DFT results

## MgBe3Te4 (space group Pmn21, orthorhombic)
G₀W₀@r2SCAN (with r2SCAN's spin-orbit coupling added) results
calculated least direct gap by G0W0 with spin-orbit coupling: 3.38 eV
calculated excess of the least direct gap over the band gap by G0W0 with spin-orbit coupling: 0.00 eV

## MgAl2SiN4 (space group Pmn21, orthorhombic)
G₀W₀@r2SCAN results
calculated least direct gap by G0W0 with spin-orbit coupling: 6.56 eV
calculated excess of the least direct gap over the band gap by G0W0 with spin-orbit coupling: 0.16 eV

## SrMgSi (space group Pnma, orthorhombic)
G₀W₀@r2SCAN (with r2SCAN's spin-orbit coupling added) results
calculated least direct gap by G0W0 with spin-orbit coupling: 0.47 eV
calculated excess of the least direct gap over the band gap by G0W0 with spin-orbit coupling: 0.03 eV

## HgCd2Te2Se (space group Cmc21, orthorhombic)
G₀W₀@r2SCAN (with r2SCAN's spin-orbit coupling added) results
calculated least direct gap by G0W0 with spin-orbit coupling: 0.85 eV
calculated excess of the least direct gap over the band gap by G0W0 with spin-orbit coupling: 0.00 eV

## PbFCl-type SrBrF
G₀W₀@r2SCAN (with r2SCAN's spin-orbit coupling added) results
calculated least direct gap by G0W0 with spin-orbit coupling: 7.84 eV
calculated excess of the least direct gap over the band gap by G0W0 with spin-orbit coupling: 0.00 eV

## ordered Ga0.75Al0.25N (space group Pmn21, orthorhombic)
G₀W₀@r2SCAN (with r2SCAN's spin-orbit coupling added) results
calculated least direct gap by G0W0 with spin-orbit coupling: 4.19 eV
calculated excess of the least direct gap over the band gap by G0W0 with spin-orbit coupling: 0.00 eV

## TiPdPb (space group F-43m, cubic)
G₀W₀@r2SCAN (with r2SCAN's spin-orbit coupling added) results
calculated least direct gap by G0W0 with spin-orbit coupling: 1.19 eV

## InGeSe3 (space group R-3, rhombohedral)
G₀W₀@r2SCAN (with r2SCAN's spin-orbit coupling added) results
calculated least direct gap by G0W0 with spin-orbit coupling: 1.86 eV
calculated excess of the least direct gap over the band gap by G0W0 with spin-orbit coupling: 0.28 eV

## CsSc3Te5 (space group C2/m, monoclinic)
G₀W₀@r2SCAN (with r2SCAN's spin-orbit coupling added) results
calculated least direct gap by G0W0 with spin-orbit coupling: 1.33 eV
calculated excess of the least direct gap over the band gap by G0W0 with spin-orbit coupling: 0.23 eV